DFT (PBEsol) run on Al8P4As3Sb (P3m1), -0.75% uniaxial strain along [11-20] finished: lowest zone-center optical phonon frequency (negative if imaginary) = 32.92 cm^-1